tetragonal Y2Ge2O7 / r2SCAN meta-GGA / conventional cell volume (44 atoms): 576.2 Å³
MnIrGa (space group P3m1) / GGA-PBE / volume of the conventional unit cell (Z = 2): 82.92 Å³
ordered Ba0.5Ca0.5IrGe3 (space group Amm2) / optPBE-vdW / cell volume: 422.9 Å³ / number of atoms in the cell: 20
LiBO2 (space group Cc) / MACE-MPA-0 (machine-learned potential) / cell volume (Z = 4): 161.8 Å³
As1 Cl4 Tl1 (space group Cmmm) / SevenNet-l3i5 (machine-learned potential) / volume of the conventional unit cell (12 atoms): 389.7 Å³
Au1 Br8 Cl16 Cs7 Pt4 (space group Cmm2) / HSEsol / cell volume V (72 atoms): 2280 Å³
Nb2CuAl (space group Pmmm) / PET-MAD-S 1.6 (machine-learned potential) / unit cell volume: 62.37 Å³ / number of atoms in the cell: 4
O5 P1 V1 (space group C2/c) / r2SCAN meta-GGA / unit cell volume (28 atoms): 313.0 Å³
Cs2 O1 S2 Si1 (space group P-1) / r²SCAN+rVV10 / volume of the conventional unit cell: 358.8 Å³ / number of formula units Z: 2
YAgP (yttrium silver phosphide) (space group P-6m2) / GGA-PBEsol / cell volume V: 58.11 Å³ / number of formula units Z: 1
Ba2Mg14Cd3 intermetallic (space group R-3m) / r2SCAN meta-GGA / unit cell volume (hexagonal axes, 57 atoms): 1459 Å³
Mg3ZnIn8S16 (magnesium zinc indium sulfide) (space group Pm) / r²SCAN+rVV10 / volume of the conventional unit cell: 611.2 Å³ / number of formula units Z: 1
Ba2 F2 Te2 Zn1 (space group P-4m2) / r2SCAN meta-GGA / unit-cell volume (7 atoms): 187.8 Å³ / volume per atom: 26.83 Å³
Mg3 Se2 Sn1 Te2 (space group P4/mmm) / PET-OMAD-S (machine-learned potential) / unit cell volume (Z = 1): 197.5 Å³
Mg3Ag4Sn intermetallic (space group P4/mmm) / r2SCAN meta-GGA / cell volume V: 148.6 Å³ / number of formula units Z: 1
KNi4Pb2 intermetallic (space group I4/mcm) / GGA-PBE / unit-cell volume: 531.2 Å³ / number of formula units Z: 4
BN (space group F-43m) / LAK / unit cell volume (Z = 4): 47.71 Å³
Ba3 O10 Pb1 S2 (space group Cm) / PW91 / volume of the conventional unit cell (32 atoms): 570.6 Å³
B1 O3 Pr1 (space group Pna21) / GGA-PBE / cell volume V (20 atoms): 249.4 Å³ / volume per atom: 12.47 Å³
NiVO4 (nickel vanadium oxide) (space group P-1) / r²SCAN+U / cell volume: 114.8 Å³ / number of formula units Z: 2
Nb5W4Mo (space group P4/mmm) / r2SCAN meta-GGA / unit cell volume: 167.8 Å³ / number of atoms in the cell: 10 / volume per atom: 16.78 Å³
Cs2ZrSb2 (cesium zirconium antimonide) (space group Ibam) / r2SCAN meta-GGA / unit cell volume (20 atoms): 962.8 Å³
La2LuTaO7 (lanthanum lutetium tantalum oxide) (space group Cmmm) / MACE-MPA-0 (machine-learned potential) / volume of the conventional unit cell (22 atoms): 323.9 Å³ / volume per atom: 14.72 Å³
ThPtIn intermetallic (space group P-62m) / r2SCAN meta-GGA / unit-cell volume (9 atoms): 209.6 Å³